* HfTiN2 (P63/mmc): r2SCAN meta-GGA unit cell volume 85.52 Å³, number of atoms in the cell 8, volume per atom 10.69 Å³
* GaNbWS5 (P63mc): r²SCAN+rVV10 unit cell volume (16 atoms) 299.5 Å³
* Bi4AsSe4Br (C2/m): PBEsol+D3(BJ) unit cell volume (Z = 2) 552.6 Å³, volume per atom 27.63 Å³
* half-Heusler niobium iron antimonide: DFT (PBEsol) unit cell volume (12 atoms) 204.2 Å³, volume per atom 17.02 Å³
* WAl3 (I4/mmm): DFT (PBE) unit cell volume 122.1 Å³, number of formula units Z 2
* WSb2Se5 (P1): r²SCAN+rVV10 unit cell volume 2148 Å³, number of atoms in the cell 80
* BiGaO3 (R-3): HSE06+D3 unit cell volume (hexagonal axes, Z = 6) 424.5 Å³
* Nb2CN (P4/mmm): PET-OMat-S (machine-learned potential) unit cell volume 45.00 Å³, number of formula units Z 1, volume per atom 11.25 Å³
* fluorite-type tin(IV) oxide (Fm-3m): PW91 unit cell volume (12 atoms) 134.6 Å³
* Sn3Ge3N8 (P-6): DFT (PBEsol) unit cell volume 198.7 Å³, number of formula units Z 1, volume per atom 14.19 Å³
* Y2MnCoC2 (P4_2/mnm): r2SCAN meta-GGA unit cell volume (Z = 2) 191.0 Å³, volume per atom 15.92 Å³
* cadmium hexafluorozirconate (CdZrF6) (R-3): r²SCAN+U unit cell volume (hexagonal axes, 24 atoms) 416.6 Å³
* PdIn3 (Pmmn): r2SCAN meta-GGA unit cell volume (8 atoms) 178.4 Å³
* Zn4B6O13 (I-43m): r2SCAN meta-GGA unit cell volume (Z = 2) 416.3 Å³, volume per atom 9.050 Å³
* NaGaSeTe (P-6m2): PBE+D3(BJ) (remark: doubtful) unit cell volume (8 atoms) 236.2 Å³, volume per atom 29.53 Å³
* Mo4Ru (I4/m): r2SCAN meta-GGA unit cell volume 152.7 Å³, number of atoms in the cell 10
* KAuSe2 (P4/mbm): r2SCAN meta-GGA unit cell volume (8 atoms) 222.6 Å³
* C (Fd-3m): r²SCAN+D3(BJ) unit cell volume 44.87 Å³, number of atoms in the cell 8, volume per atom 5.608 Å³
* Cs3Be2Br8 (R-3m): r²SCAN+rVV10 unit cell volume (hexagonal axes) 1319 Å³, number of atoms in the cell 39, volume per atom 33.81 Å³
* B2 MgTl (Pm-3m): AM05 unit cell volume (2 atoms) 47.56 Å³
* TiPt3S3Se5 (P3m1): rVV10 unit cell volume (Z = 1) 254.6 Å³, volume per atom 21.22 Å³
* iron monoaluminide (FeAl) (P4/mmm): r2SCAN meta-GGA unit cell volume (2 atoms) 25.26 Å³, volume per atom 12.63 Å³
* Rh2IrZn5 (I4/mmm): r2SCAN meta-GGA unit cell volume (16 atoms) 214.4 Å³
* HfZrCN (P-6m2): DFT (PBE) unit cell volume (Z = 2) 99.29 Å³
* Mg2La2Au2Si3Ge (C2): vdW-DF2 unit cell volume 445.9 Å³, number of formula units Z 2
* CrRu4Ga3 (I4/mmm): DFT (PBEsol) unit cell volume 210.2 Å³, number of atoms in the cell 16
* InAlO3 (Pm-3m): DFT (PBEsol) unit cell volume (Z = 1) 49.75 Å³
* Mg2Sn2SiGeO10 (Cm): rigid-ion Morse (force field) unit cell volume 371.9 Å³, number of formula units Z 2, volume per atom 11.62 Å³
* Pd7Sn (Fm-3m): r2SCAN meta-GGA unit cell volume (32 atoms) 496.6 Å³, volume per atom 15.52 Å³
* MgGaAlS3Se (P1): HSE06 hybrid DFT unit cell volume (7 atoms) 161.3 Å³
* Pb2Te2O7 (Cm): r2SCAN meta-GGA unit cell volume 377.7 Å³, number of atoms in the cell 22
* Pd2ZrGa (Fm-3m): r2SCAN meta-GGA unit cell volume (16 atoms) 263.5 Å³